We ran r2SCAN on a (10-4)-oriented surface of beta-CaAlF5 (top layer 2 F, then CaAlF, from the bulk band edges) and found that its surface electron affinity (EA) is 0.5 eV.
We ran r2SCAN on orthorhombic intermetallic CuAu5In2 (Pbam) and found that its free-carrier plasma frequency is 7.06 eV, its root-mean-square Fermi velocity is 11.2 ×10⁵ m/s, its ρ_0 × λ is 11.4 ×10⁻¹⁶ Ω m², its minimum unscreened plasma frequency is 6.82 eV, its largest principal plasma frequency is 7.32 eV and its figure of merit ρλ along the optimal transport axis is 11.0 ×10⁻¹⁶ Ω m².
When S on O's site in Nb2P4O15 (P21) (site 2a at 0.16 0.21 0.32, in the growth that favours it most) is calculated with r2SCAN with HSE06 band edges (remark: further charges may be stable), the ΔE_f(q = +4) with the Fermi energy at the VBM is -7.58 eV, the ΔE_f(q = +3) with the Fermi energy at the VBM is -6.84 eV, the ΔE_f(q = +2) with the Fermi energy at the VBM is -5.20 eV, the ΔE_f(q = +1) with the Fermi energy at the VBM is -2.25 eV and the ΔE_f(q = 0) with the Fermi energy at the VBM is 0.27 eV.
When monoclinic OsSbSe (P21/c) is calculated with r2SCAN+rVV10, the density is 10.84 g/cm^3, the formation energy with respect to competing phases is -71 meV atom⁻¹ and the cohesive energy is 4.94 eV per atom. In the lab, it shows a density of 10.89 g/cm³ (arsenopyrite type, 298 K, X-ray density).
When trigonal lanthanum europium palladium arsenide LaEuPd2As2 (P-3m1) is calculated with r2SCAN, the arsenic 4p density of states at the Fermi energy per eV per arsenic atom is 0.26.
We ran r2SCAN on monoclinic potassium cerium plutonium oxide K3CePu2O9 (Cm) and found that its formation enthalpy is -2.8 eV per atom.
We ran PBEsol on tetragonal indium gallium selenide InGa2Se4 (P-42m) (+2.4% biaxial strain in the (100) plane, other dimensions held) (remark: doubtful) and found that its strain energy is 5.160 meV atom⁻¹.
When tetragonal rubidium magnesium bismuth arsenide Rb4Mg4BiAs3 (I4mm) is calculated with PET-OMat-S (machine-learned potential), the volume is 32 Å³ per atom.
We ran r2SCAN on rhombohedral barium europium vanadium oxide BaEu2V2O8 (R-3m) and found that its electron effective mass for density of states calculations is 3.1 m_0, its effective density of states in the conduction band at 300 K is 1.4e+20 per cm³, its CB1–CB2 separation within the CBM spin channel is 0.22 eV, its exchange splitting between the conduction band minima of the two spin channels is 0.23 eV, its density-of-states mass m_d* for holes is 42 m_0 and its hole effective density of states (Nv) at 300 K is 6.8e+21 per cm³.
We ran r2SCAN on monoclinic calcium gallium germanide CaGa3Ge (Cm) and found that its ε′(633 nm) is 2.8 and its imaginary part of the dielectric constant at a wavelength of 633 nm is 31.
When DyPt2Ge2 (P4/nmm) is calculated with r2SCAN, the DOS at the Fermi level (SOC included) is 0.52 per eV per atom.
We ran r2SCAN on orthorhombic zirconium iridium germanide ZrIrGe (Pnma) and found that its volume is 17 Å³ per atom.
We ran r2SCAN on orthorhombic scandium carbide ScC (Pnma) and found that its closest C–C contact distance is 1.57 angstrom and its Sc–C nearest-neighbor distance is 2.28 angstrom.
We ran r2SCAN on a (041)-oriented surface of orthorhombic thulium rhenium boride Tm2ReB6 (Pbam) (top layer B, then 2 B) and found that its surface energy is 2.5 J m⁻².
When Li2O(111) covered by IrO2(101) is calculated with r2SCAN+rVV10 (remark: this method failed a lab check: work of separation), the work of separation W_sep is 1.29 J m⁻².
We ran r2SCAN+rVV10 on trigonal lithium lead indium chloride LiPbInCl6 (P-31c) and found that its energy above the convex hull is 20 meV atom⁻¹, its cohesive energy is 3.28 eV per atom, its density is 3.94 g/cm^3 and its energy of formation including the spin-orbit interaction is -1.553 eV per atom.